First-principles data

Compound	Space group	System	Theory	K0 [GPa]	experiment
KSbO₃	Fd-3m	-	r²SCAN	132	-
Pu₃Al	Pm-3m	-	r²SCAN	60	-
hexagonal close-packed Tc	-	-	vdW-DF2	248	bulk modulus = 281 GPa
Ho2NiSn6	Cmmm	-	r²SCAN	71	-
ZrCu₆Al	P4/mmm	at the lattice parameters of ZrPt₆Al	r²SCAN	64	-
Nb2SnC MAX phase	P63/mmc	-	r²SCAN+D4	175	bulk modulus = 180 GPa (MAX phase)
FeCrO₃	R-3	-	r²SCAN+U	164	-
Ta₂S₉	P-1	-	r²SCAN+rVV10	22	-